Simulation summary

crystal & symmetry & theory & remark & result \\
\hline
monoclinic BaBiO$_{3}$ & C2/m & r²SCAN & - & total spin moment 0.00 μB/formula unit \\
orthorhombic lithium thallium sulfide Li$_{5}$TlS$_{4}$ & Pmm2 & r²SCAN & - & total magnetic moment per formula unit 0.00 μB \\
monoclinic nickel iron vanadium oxide NiFe$_{2}$VO$_{6}$ & P2$_{1}$ & r²SCAN & - & total spin moment per formula unit 0.00 μB \\
trigonal chromium niobium carbide Cr$_{2}$NbC$_{3}$ & P$\bar{3}$m1 & GGA-PBE & another spin order may be lower & magnetic moment 2.83 μB/formula unit \\
orthorhombic zinc manganese oxide ZnMn$_{2}$O$_{3}$ & Cmc2$_{1}$ & r²SCAN & - & total spin moment 0.00 μB per formula unit \\
cubic barium ytterbium tantalum oxide Ba$_{2}$YbTaO$_{6}$ & Fm$\bar{3}$m & r²SCAN & - & magnetic moment 1.0 μB per formula unit \\
monoclinic barium rhodium arsenide Ba$_{6}$Rh$_{2}$As & C2/m & r2SCAN+rVV10 & - & net magnetic moment 0.37 μB per formula unit \\
trigonal Y$_{2}$CI & P$\bar{3}$m1 & r2SCAN+rVV10 & - & net magnetic moment 0.17 μB/formula unit \\
monoclinic TlLaSiS$_{4}$ & P2$_{1}$/m & r2SCAN+rVV10 & - & magnetic moment per formula unit 0.00 μB \\
orthorhombic Sc-Ir-Sn compound ScIr$_{2}$Sn$_{2}$ & Pmmn & r2SCAN+rVV10 & - & total magnetic moment 0.00 μB/formula unit \\
pyrochlore Y$_{2}$Mn$_{2}$O$_{7}$ & - & r2SCAN+rVV10 & - & net moment per formula unit 6.00 μB \\
trigonal thallium hafnium selenide TlHfSe$_{2}$ & P$\bar{3}$m1 & r2SCAN+rVV10 & - & total spin moment 0.00 μB/formula unit \\